## cubic SrF2
PET-MAD-S 1.6 (machine-learned potential) results
unit cell volume: 194.6 Å³
number of atoms in the cell: 12

## Y3Co2In3 [C2/m]
r²SCAN results
unit cell volume: 364.3 Å³
number of formula units Z: 2

## NiAu8Zn2 [C2/m]
r²SCAN results
unit cell volume: 357.9 Å³
number of atoms in the cell: 22
volume per atom: 16.27 Å³

## FrCsKLaI6 [F-43m]
rev-vdW-DF2 results
unit cell volume (Z = 4): 2098 Å³
volume per atom: 52.46 Å³

## RuAl [P-6m2]
r²SCAN results
unit cell volume: 27.64 Å³
number of atoms in the cell: 2

## TiAlCu2 [P4/nmm]
LDA results
unit cell volume: 103.0 Å³
number of formula units Z: 2
volume per atom: 12.87 Å³

## HfZrAg2 [Cmm2]
r²SCAN results
unit cell volume: 157.3 Å³
number of formula units Z: 2

## Y2RuPt3Si4 [P-4m2]
r²SCAN results
unit cell volume (10 atoms): 168.7 Å³

## Laves phase RbBi2
optB88-vdW results
unit cell volume (24 atoms): 928.3 Å³

## TeO3 [Fd-3m]
r2SCAN+rVV10 results
unit cell volume (64 atoms): 1001 Å³

## CsNbO3 [R3m]
MACE-MPA-0 (machine-learned potential) results
unit cell volume (hexagonal axes): 239.6 Å³
number of formula units Z: 3

## FrMnTe2 [C2/c]
r2SCAN+rVV10 results
unit cell volume: 621.4 Å³
number of atoms in the cell: 16
volume per atom: 38.84 Å³